Computed values

Crystal; Space group; Theory; Formation energy [eV per atom]
Ga₅AlN₃As₃; P31m, #157; r2SCAN meta-GGA; -0.28
V₂Ni₈B; Immm, #71; r2SCAN meta-GGA; -0.18
Au; -; revTPSS; 0.00
ZnSb4(NH3)6S7; P-1; r²SCAN+rVV10; -0.40
Zr₈VSn₂; Immm, #71; r2SCAN meta-GGA; -0.22
Ba₂MgRh₄Sb₃; P-4m2, #115; r2SCAN meta-GGA; -0.74
Rb₃CeAc₂Te₆; C2/m, #12; r²SCAN+rVV10; -1.73
LiMn₂H₄; Fd-3m, #227; r2SCAN meta-GGA; -0.13